{"formula": "monoclinic NaLiAg₂Sr₂S₄", "sg": "Cm", "xc": "GGA-PBEsol", "unit cell volume [Å³]": 429.2, "number of formula units Z": 2}
{"formula": "tetragonal SrZrO₃", "xc": "r2SCAN meta-GGA", "unit cell volume [Å³]": 279.2, "number of formula units Z": 4}